First-principles data

With DFT (r2SCAN), we obtain for L10 InMg a total magnetic moment per formula unit of 0.00 μB.

Calculations on cubic O₂U with r2SCAN0 (remark: in its own antiferromagnetic order) yield a net moment of 0.00 μB/formula unit.

With DFT (r2SCAN), we obtain for N₄Sc₃Zr₂ in R3̄m a total magnetic moment per formula unit of 0.00 μB.

With DFT-PBEsol, we obtain for Fe₂Ni₅Pd₂ in C2/m a net moment per formula unit of 9.52 μB.

Calculations on Na₄Se₄Sn in P4̄2₁c with r2SCAN+rVV10 yield a net magnetic moment of 0.00 μB/formula unit.

With DFT (r2SCAN), we obtain for YMnPO in R-3m a magnetic moment of 0.00 μB per formula unit.

With r2SCAN+rVV10, we obtain for PbSe₈Si₂Y₂ in Cc a net moment of 0.00 μB/formula unit.

Calculations on BaLaMnO₄ in I4mm with optB88-vdW yield a magnetic moment per formula unit of 3.98 μB.

Calculations on grattarolaite (Fe₃O₇P) with DFT (r2SCAN) yield a net magnetic moment per formula unit of 0.00 μB.

Calculations on LuNbO₆Yb₂ in P2₁/c with DFT (r2SCAN) yield a magnetic moment of 0.00 μB/formula unit.

Calculations on CoCuIrO₆ in P1̄ with r2SCAN+U yield a magnetic moment per formula unit of 0.00 μB.

With r2SCAN+rVV10, we obtain for La₂O₅Sn₂ in Cmme a total magnetic moment of 0.00 μB per formula unit.

Calculations on Li2Te2O5 in P21/c with r2SCAN+D4 yield a total magnetic moment of 0.00 μB per formula unit.

Calculations on NaO₈W₂Y in C2/m with DFT (r2SCAN) yield a magnetic moment per formula unit of 0.00 μB.

With DFT-PBEsol, we obtain for O₆ReSr₂Zn in I4/m a net magnetic moment per formula unit of 1.00 μB.

With DFT (r2SCAN), we obtain for KCoO2 in P63/mmc a magnetic moment of 0.00 μB per formula unit.

Calculations on CoCu₅ in Cmmm with vdW-DF-cx (remark: another spin order may be lower) yield a net moment per formula unit of 1.23 μB.

With vdW-DF-C09, we obtain for FeHSe₂ in Pnnm (remark: another spin order may be lower) a total magnetic moment of 1.02 μB/formula unit.

Calculations on Mn₂NbNiO₆ in P1 with DFT (r2SCAN) yield a total spin moment of 0.00 μB per formula unit.

Calculations on B₆Mg₂Rh in Cmmm with DFT (r2SCAN) yield a net moment per formula unit of 0.00 μB.

With DFT (r2SCAN), we obtain for Al₄Cu₂Fe in R3̄m a net magnetic moment of 0.00 μB/formula unit.

With r2SCAN+U, we obtain for Ag₃LiO₈W₂ in Pnnm a net moment of 0.00 μB per formula unit.

Calculations on MoN₂Na in P6₃/mmc with DFT (r2SCAN) (remark: the magnetic order is undecided) yield a magnetic moment of 0.53 μB/formula unit.

With DFT (r2SCAN), we obtain for NaS₃Y₂ in Immm a magnetic moment of 0.00 μB/formula unit.

Calculations on O₈P₂V₃ in P2₁/c with hybrid DFT (HSE06) yield a magnetic moment of 0.00 μB/formula unit.

Calculations on FeN in I4/mmm with revPBE yield a total magnetic moment of 0.00 μB per formula unit.

Calculations on K2Pt3S4 in R-3m with hybrid DFT (HSE06) yield a magnetic moment per formula unit of 0.00 μB.

With DFT (r2SCAN), we obtain for CsKSn2 in C2/c a net magnetic moment of 0.00 μB per formula unit.

Calculations on C16H10N2 in P21/c with r2SCAN+D4 yield a net moment of 0.00 μB per formula unit.

Calculations on BrCrMgP in Pmm2 with DFT (r2SCAN) (remark: another spin order may be lower) yield a net magnetic moment of 4.0 μB per formula unit.

Calculations on Ga₂O₉V₄ in P3̄c1 with r2SCAN+rVV10 yield a magnetic moment of 0.00 μB per formula unit.

Calculations on CaFe₄LiP₄ in Cmmm with DFT (r2SCAN) yield a total magnetic moment per formula unit of 0.00 μB.